{"formula": "SrCu2Te2", "sg": "I4/mmm", "case": "-2.4% uniaxial strain along [100]", "xc": "BLYP", "strain energy [meV atom⁻¹]": 3.712, "uniaxial stress σ (positive in tension) [GPa]": -1.889}
{"formula": "Ga3InP4", "sg": "P3m1, #156", "case": "(10-10) in-plane biaxial strain of -3.6%", "xc": "PBEsol", "strain energy [meV atom⁻¹]": 30.54, "direction-averaged in-plane stress σ_ip (positive for tension) [GPa]": -6.565}
{"formula": "LiFeBr2I2", "sg": "C2", "case": "+1.5% biaxial strain in the (001) plane", "xc": "SevenNet-0 (machine-learned potential)", "strain energy [meV atom⁻¹]": 0.654, "direction-averaged in-plane stress σ_ip (positive for tension) [GPa]": 0.176}
{"formula": "Ni5Ta", "sg": "P-62m, #189", "case": "-4.5% axial strain along [0001] at fixed cross-section", "xc": "MACE-MPA-0 (machine-learned potential)", "strain energy [meV atom⁻¹]": 29.83, "uniaxial stress σ (positive in tension) [GPa]": -19.18}